DFT results

According to r2SCAN, against HSE06's band edges, interstitial H in Ag2SeO4 (Fddd) has an EC − ED of 0.68 eV, an acceptor level of interstitial hydrogen above the valence-band maximum of 1.51 eV and a deepest defect level measured from the nearest band edge of 0.68 eV.

According to r2SCAN+rVV10, against HSE06's band edges, interstitial H in BiSb3Se6 (Pmc21) has an EC − ED of 0.49 eV, an acceptor level of interstitial hydrogen above the valence-band maximum of 0.91 eV and a deepest defect level measured from the nearest band edge of 0.49 eV.